First-principles data

- Mg2Ag6Ga3 in P-1: r²SCAN 4d-projected local density of states at the Fermi level per eV per silver atom 0.043, 4s-projected local density of states at the Fermi level per eV per gallium atom 0.083, 4p-projected local density of states at the Fermi level per eV per gallium atom 0.42
- molybdenum selenide Mo15Se19 in R-3c: r²SCAN 4d-projected local density of states at the Fermi level per eV per molybdenum atom 0.73, 4p-projected local density of states at the Fermi level per eV per selenium atom 0.27
- intermetallic RhAgZn2 in P4/mmm: r²SCAN 4d-projected local density of states at the Fermi level per eV per rhodium atom 0.34, 4d-projected local density of states at the Fermi level per eV per silver atom 0.039, 3d-projected local density of states at the Fermi level per eV per zinc atom 0.010
- WNi3Rh4 in Pmma: r²SCAN 5d-projected local density of states at the Fermi level per eV per tungsten atom 0.48, 3d-projected local density of states at the Fermi level per eV per nickel atom 1.29, 4d-projected local density of states at the Fermi level per eV per rhodium atom 0.82
- lanthanum yttrium iron germanide LaYFe2Ge4 in Pm: r²SCAN 5d-projected local density of states at the Fermi level per eV per lanthanum atom 0.39, 4f-projected local density of states at the Fermi level per eV per lanthanum atom 0.080, 4d-projected local density of states at the Fermi level per eV per yttrium atom 0.39, 3d-projected local density of states at the Fermi level per eV per iron atom 0.64, 4s-projected local density of states at the Fermi level per eV per germanium atom 0.034, 4p-projected local density of states at the Fermi level per eV per germanium atom 0.17
- intermetallic Sr6RhAg in P-31c: r²SCAN 4d-projected local density of states at the Fermi level per eV per strontium atom 0.66, 4d-projected local density of states at the Fermi level per eV per rhodium atom 0.11, 4d-projected local density of states at the Fermi level per eV per silver atom 0.019
- intermetallic Ca3Au4In4 in Immm: r²SCAN 3d-projected local density of states at the Fermi level per eV per calcium atom 0.39, 5d-projected local density of states at the Fermi level per eV per gold atom 0.060, 5s-projected local density of states at the Fermi level per eV per indium atom 0.062, 5p-projected local density of states at the Fermi level per eV per indium atom 0.47
- NiTe2 in Pa-3: r²SCAN 3d-projected local density of states at the Fermi level per eV per nickel atom 0.20, 5s-projected local density of states at the Fermi level per eV per tellurium atom 0.008, 5p-projected local density of states at the Fermi level per eV per tellurium atom 0.12